Calculated properties

Within DFT-r2SCAN, Cu₂S₃Si (Cmc2₁) (temperature: 600, carriers: electrons, doping: 19) is found to have a ratio of the best axis's peak power factor with electrons at 600 K by AMSET to the worst axis's at that doping of 2.1, a peak figure of merit with electrons at 600 K for an assumed lattice of 0.79, an electrons' deformation potential of 3.2 eV, an electronic permittivity, as AMSET was given it of 7.8, a static permittivity, as AMSET was given it of 9.6 and a polar phonon's effective energy of 50 meV.